Simulation summary

Q: What does r²SCAN+rVV10 give for RbLiSn2 (C2/c)?
A: The total magnetic moment per atom is 0.00 μB/atom.

Q: What does r²SCAN give for CuNb₂AsS₂ (R3m)?
A: The total magnetic moment per atom is 0.00 μB/atom.